Simulation summary

Task: estimate the DFT (PBEsol) result for monoclinic manganese titanium vanadium oxide MnTiVO4 (space group Cm) (+0.8% isotropic strain within the (010) plane).
Answer: lattice parameter a 10.44 Å, unit-cell parameter b 2.908 Å, c-axis length 5.358 Å, calculated density 5.016 g/cm3, average distance from each atom to its closest neighbor 1.989 Å and shortest O–X distance (X in the first shell) 1.972 Å